[r²SCAN] hexagonal Zr3PdAl3Ge2 (P-62m): field gradient Vzz (Ge) = -6.46 ×10²¹ V/m², field gradient's asymmetry (Ge) = 0.00, quadrupole coupling size (Ge) = 30.6 MHz, highest NQR line (Ge) = 5.10 MHz
[r²SCAN] tetragonal LaAgTiO4 (P4/nmm), under 3 GPa: hole mass (harmonic mean over directions) = 1.305 m_e
[r2SCAN with HSE06 band edges] scheelite-type CaMoO4, nitrogen dopant on an oxygen site (NO) (remark: further charges may be stable): zero phonon line (electron capture at charge 0) = 2.62 eV, relaxation energy (electron capture at charge 0) = 0.93 eV, mean phonon energy (electron capture at charge 0) = 73 meV, lower bound on the Huang Rhys factor (electron capture at charge 0) = 12.7, classical barrier to nonradiative capture (electron capture at charge 0) = 0.77 eV, emission peak if radiative (electron capture at charge 0) = 1.69 eV
[r²SCAN] Co2CuGa3 (P4/mmm): shear modulus = 66.6 GPa, Young's modulus = 176 GPa, Poisson ratio = 0.32, density = 8.90 g/cm³, hydrostatic bulk modulus = 161 GPa, universal anisotropy index = 1.1
[r2SCAN+rVV10 with HSE06 band edges] thorium oxytelluride (001) [P4/nmm] deposited on cadmium sulfide (10-10) [P6_3mc]: valence offset (film less substrate) = 1.10 eV, conduction offset (film less substrate) = -0.55 eV
[r²SCAN] Ruddlesden-Popper K3Zn2F7: electron Frohlich coupling = 4.22, electron polaron binding = 192 meV, electron polaron mass = 1.4 m_e, hole Frohlich coupling = 7.57, mean longitudinal polar phonon = 43 meV
[r²SCAN] rhombohedral Y3ZrAl8 (R3m): bulk modulus = 93 GPa
[SevenNet-l3i5 (machine-learned potential)] tetragonal HgMnPd (P4/nmm) (remark: not the ground state; doubtful: it relaxed to a cell whose proportions differ from the given one's by over 8%): bulk modulus = 181 GPa
[r²SCAN] hexagonal Pt2PbGe2 (P6_3/mmc): density of states within about 0.2 eV of the Fermi level = 0.358 states/eV per atom
[r2SCAN+rVV10] RuC4O4F6 (P-1): mean phonon frequency (Ru) = 237 cm-1, mean phonon frequency (C) = 993 cm-1, mean phonon frequency (O) = 551 cm-1, mean phonon frequency (F) = 386 cm-1
[r²SCAN] RhPt4 (I4/m), (121) surface, ending in RhPt4 over RhPt4: outer atoms move out from slab middle (Pt) = 0.00 Å, outer atoms move out from slab middle (Rh) = -0.06 Å
[HSE] 2H-MoS2 (P6_3/mmc), gold dopant on a molybdenum site (AuMo): emission width at 300 K (electron capture at charge 0) = 0.16 eV